Calculated properties

| crystal | space group | case | method | average transverse strain [%] |
|---|---|---|---|---|
| trigonal AlBNP | P3m1, No. 156 | uniaxial strain ∥ [1-100]: -1% | r²SCAN | 0.161 |
| Ni3Ga | I4/mmm | -1.5% uniaxial strain along [110] | r²SCAN | 0.578 |
| gamma-Nb4N3 | I4/mmm, No. 139 | uniaxial strain ∥ [110]: +0.75% | r²SCAN | -0.204 |